DFT results

Formula & Symmetry & Case & Method & Calculated bandgap energy [eV] \\
\hline
cubic Ni2CuSn & Fm-3m, #225 & +3% uniaxial strain along [110] & PBEsol & 0.00 \\